Computed values

| formula | functional | result |
|---|---|---|
| Au(111)/CaPtF6(11-20) stack, lattice match 2 | r²SCAN+rVV10 | minimum interfacial distance 2.58 Å; potential step due to the interface dipole -0.605 eV |
| P-43m Cu3NbSe4(100) on Fd-3m Ge(100) | r²SCAN+rVV10 | minimum interfacial distance 2.42 Å |